Calculated properties

| Compound | Symmetry | Theory | Compression modulus [GPa] |
|---|---|---|---|
| monoclinic SnFe₁₀Ba₃O₂₀ | C2/m | r2SCAN+U | 102 |